Simulation summary

r2SCAN+U gives monoclinic ZnCoF5 (C2/c) a m* of holes at 3° from the normal to (100) of 2.2 m₀, an effective mass of holes in the b direction of 3.5 m₀ and a hole eff. mass (3° from c) of 30 m₀.
r2SCAN+rVV10 gives orthorhombic La5PdBi2 (Pnma) a V/N of 32 Å3/atom.
r²SCAN gives lautite (CuAsS) (Pnma) a reflectance trough wavelength of 720 nm and a R_min at the reflectivity dip of 34 %.
r2SCAN+rVV10 predicts that tetragonal GaB4As5 (I-4m2) has a ΔEf of -0.1 eV/atom.
r²SCAN gives trigonal CuZnF6 (P-31c) a 3d-projected local density of states at the Fermi level per eV per copper atom of 0.45, a 3d-projected local density of states at the Fermi level per eV per zinc atom of 0.23 and a 2p-projected local density of states at the Fermi level per eV per fluorine atom of 0.23.
r2SCAN+rVV10 with HSE06 band edges predicts that the O_{As} defect in orthorhombic SiAs2 (Pbam) (Wyckoff position 4g (0.17, 0.29, 0)) has an emission linewidth at 300 K for hole capture by the -1 charge state of 0.30 eV.
r2SCAN and r2SCAN+rVV10 predicts that rhombohedral MgCd4S5 (R3m) has an ε(0) of 8.
HSE06 gives S on P's site next to S on P's site in zinc-blende GaP (F-43m) (remark: the host may rearrange around S_P–S_P(0)) an Eb for EF at the CBM (positive = bound) of 0.86 eV and an Eb for neutral pair from neutral constituents (positive = bound) of 0.86 eV.
r²SCAN gives triclinic BaSi7P10 (P1) a mean force-constant self-term for Ba of 39 N/m, a mean force-constant self-term for Si of 240 N/m and a mean force-constant self-term for P of 190 N/m.
PET-OMAD-S+D3(BJ) (machine-learned potential) gives monoclinic Bi5SbS3Te6 (Cm) a bulk modulus K of 42 GPa.
HSE06 gives rhombohedral CaY2HfO6 (R3) a calculated lowest direct bandgap of 6.37 eV, a bandgap calculated with spin–orbit coupling (SOC) of 6.26 eV and a calculated minimum direct band gap with spin-orbit coupling of 6.36 eV.
rev-vdW-DF2 gives the As_{O} defect (3-fold site) in M-YTaO4 (1 out of 16) (remark: doubtful: differences from other cells or methods may come from unequal k-meshes, smearings or other settings) a largest atomic spin magnetic moment of 0.244 Bohr magnetons.